DFT results

## ordered AlAs₀.₈Sb₀.₂ [I4̄m2], +1% strain along [001], no Poisson relaxation
DFT-r2SCAN results
strain energy per atom: 0.805 meV/atom
applied uniaxial stress (σ > 0 for tension): 1.077 GPa

## bismuthinite (bismuth sulfide), ε_[001] = -3%, uniaxial
r2SCAN+D3(BJ) results
reciprocal of the direction-averaged inverse hole effective mass: 0.791 m₀
strain energy per atom: 4.315 meV/atom
applied uniaxial stress (σ > 0 for tension): -1.829 GPa

## cubic KNiF₃(100) grown on tetragonal Cu₂CdSnS₄(001)
r2SCAN+rVV10 with HSE06 band edges results
valence band lineup (film measured from the substrate): -1.65 eV
conduction band lineup (film measured from the substrate): 3.53 eV

## Ba₆PZn₂ [P2₁/c]
DFT-r2SCAN results
formation energy: -0.39 eV/atom

## In₃Rh₃Zn [R3̄m]
DFT-r2SCAN results
electronic DOS at the Fermi energy: 0.39 per eV per atom

## (0001) CaSnZn surface [P6₃mc], Zn-terminated, with Sn beneath and, on the other side, Ca-terminated, with Sn beneath
DFT-r2SCAN results
surface energy γ̄ (mean of top and bottom surfaces): 0.85 J/m^2
average tensile surface stress (τ_11 + τ_22)/2: 0.3 N/m

## CoNi₂V₃ [P4/mmm]
DFT-r2SCAN results
B_0: 207 GPa

## GaV4Te4Se4 [F-43m]
DFT-r2SCAN results
magnetic Curie temperature: 143 K
T_MFA: 689 K
asymptotic Curie temperature: 689 K
width of the magnon spectrum: 386 meV
D_sw: 179 meV Å²
exchange stiffness: 1.2 pJ/m